Sc5MgRu6 [Immm] was studied in DFT-r2SCAN, where its distance between the nearest scandium and ruthenium atoms equals 2.72 Å and its distance between the nearest magnesium and ruthenium atoms equals 2.76 Å.
Within DFT-r2SCAN, ordered MgHf₀.₅Ti₀.₅N₂ [P2/m] is found to have a distance between the nearest titanium and nitrogen atoms of 2.11 Å, a distance between the nearest hafnium and nitrogen atoms of 2.17 Å and a distance between the nearest magnesium and nitrogen atoms of 2.21 Å.
beta-cesium lead tribromide was studied in r²SCAN+rVV10, where its distance between the nearest lead and bromine atoms equals 2.97 Å and its distance between the nearest cesium and bromine atoms equals 3.67 Å.
Within DFT-r2SCAN, double perovskite Sr₂DySbO₆ is found to have a distance between the nearest antimony and oxygen atoms of 1.99 Å, a distance between the nearest dysprosium and oxygen atoms of 2.23 Å and a distance between the nearest strontium and oxygen atoms of 2.54 Å.
TbRuAsO [P4/nmm] was studied in DFT-r2SCAN, where its distance between the nearest terbium and oxygen atoms equals 2.27 Å and its distance between the nearest ruthenium and arsenic atoms equals 2.41 Å.
lanthanum orthotantalate (LaTaO₄) [Pbca] was studied in DFT-r2SCAN, where its distance between the nearest tantalum and oxygen atoms equals 1.93 Å and its distance between the nearest lanthanum and oxygen atoms equals 2.44 Å.
Within DFT-r2SCAN, Y₆Fe₂Sn [Immm] is found to have a Fe–Fe nearest-neighbor distance of 2.20 Å, a distance between the nearest yttrium and iron atoms of 2.86 Å and a distance between the nearest yttrium and tin atoms of 3.13 Å.
Within r²SCAN+rVV10, C14H10BrNO2 [P-1] is found to have a distance between the nearest carbon and hydrogen atoms of 1.08 Å, a distance between the nearest carbon and oxygen atoms of 1.21 Å, a C–C nearest-neighbor distance of 1.37 Å, a distance between the nearest carbon and nitrogen atoms of 1.37 Å and a distance between the nearest carbon and bromine atoms of 1.90 Å.
Within DFT-r2SCAN, FeHf₈Te₆ [Pmmn] is found to have a distance between the nearest iron and hafnium atoms of 2.59 Å and a distance between the nearest hafnium and tellurium atoms of 2.85 Å.
TlBiCr2O8 [P-3] was studied in DFT-r2SCAN, where its distance between the nearest chromium and oxygen atoms equals 1.60 Å, its distance between the nearest bismuth and oxygen atoms equals 2.31 Å and its distance between the nearest thallium and oxygen atoms equals 3.09 Å.
Within DFT-r2SCAN, thortveitite-type Mg2As2O7 [C2/m] is found to have a distance between the nearest arsenic and oxygen atoms of 1.67 Å and a distance between the nearest magnesium and oxygen atoms of 2.05 Å.
RbCaYCl6 [P-31c] was studied in r²SCAN+rVV10, where its distance between the nearest yttrium and chlorine atoms equals 2.64 Å, its distance between the nearest calcium and chlorine atoms equals 2.73 Å and its distance between the nearest rubidium and chlorine atoms equals 3.24 Å.
Cs2Li2TiO4 [P-1] was studied in DFT-r2SCAN, where its distance between the nearest titanium and oxygen atoms equals 1.79 Å, its distance between the nearest lithium and oxygen atoms equals 1.88 Å and its distance between the nearest cesium and oxygen atoms equals 2.93 Å.
Within r²SCAN+rVV10, NaSrPu₂Te₄ [P2/m] is found to have a distance between the nearest plutonium and tellurium atoms of 3.18 Å, a distance between the nearest sodium and tellurium atoms of 3.26 Å and a distance between the nearest strontium and tellurium atoms of 3.29 Å.
Within DFT-r2SCAN, ordered Ba₀.₅Sr₀.₅In [Pmm2] is found to have an In–In nearest-neighbor distance of 3.47 Å, a distance between the nearest strontium and indium atoms of 3.47 Å and a distance between the nearest barium and indium atoms of 3.56 Å.
Within DFT-r2SCAN, Cs₃K₂UO₆ [C2/m] is found to have a distance between the nearest uranium and oxygen atoms of 2.07 Å, a distance between the nearest potassium and oxygen atoms of 2.76 Å and a distance between the nearest cesium and oxygen atoms of 2.93 Å.